First-principles data

According to the RPA on the volume (on r²SCAN's orbitals), As1 Li1 O6 Te1 in P$\bar{3}$1c, no. 163 has a V$_{0}$ (RPA) of 11.02 Å3/atom.
At the the RPA on the volume (on r²SCAN's orbitals) level, F5 Ga1 Mg1 in C2/c, no. 15 shows a V$_{0}$ (RPA) of 11.79 Å3/atom.
At the the RPA on the volume (on r²SCAN's orbitals) level, Cl2 Cs2 I4 Sn1 in C2/m, no. 12 shows a V$_{0}$ (RPA) of 39.69 Å3/atom.